PBEsol predicts that MgZn2O3 in Imm2 has a volume of the conventional unit cell of 142.9 Å³, a number of formula units Z of 2 and a volume per atom of 11.91 Å³.

LDA gives cubic InZr3 in Pm-3n a volume of the conventional unit cell (8 atoms) of 167.4 Å³.

r²SCAN+rVV10 predicts that trigonal SnSi2Br4 in P-3m1 has a volume of the conventional unit cell (Z = 1) of 207.1 Å³.

PBEsol predicts that tetragonal GaIr2B2 in I4/mmm has a volume of the conventional unit cell (10 atoms) of 113.0 Å³.

r2SCAN gives orthorhombic Ca2BaF6 in Immm a volume of the conventional unit cell (18 atoms) of 277.9 Å³.

PET-OMat-S (machine-learned potential) gives tetragonal GaTi3 in I4/mmm a volume of the conventional unit cell (8 atoms) of 131.4 Å³.

PBE+D3(BJ) gives HfTiF8 in P2 a volume of the conventional unit cell of 147.1 Å³ and a number of formula units Z of 1.

CHGNet 0.3.0+D3(BJ) (machine-learned potential) gives monoclinic Zn2Cd3Se3STe in Cm a volume of the conventional unit cell of 525.7 Å³ and a number of formula units Z of 2.

revPBE predicts that GaP (gallium phosphide) has a volume of the conventional unit cell of 173.4 Å³, a number of formula units Z of 4 and a volume per atom of 21.68 Å³.

PET-OMat-S (machine-learned potential) predicts that orthorhombic Ti2NbZrSi4 in Pmmm has a volume of the conventional unit cell (8 atoms) of 127.6 Å³.

SCAN predicts that orthorhombic SiP in Cmc21 has a volume of the conventional unit cell of 1029 Å³, a number of formula units Z of 24 and a volume per atom of 21.44 Å³.

r2SCAN predicts that cubic Co2MnHf in Fm-3m has a volume of the conventional unit cell (Z = 4) of 219.7 Å³.